Calculated properties

Crystal & Symmetry & Method & Largest Pockels coefficient [pm/V] & Largest n3r [pm/V] & Largest n3r over the permittivity along the field [pm/V] \\
\hline
Cu(C₄H₄N₂)(SCN) & P2₁ & r2SCAN and r2SCAN+rVV10 & 6.29 & 43.3 & 8.21 \\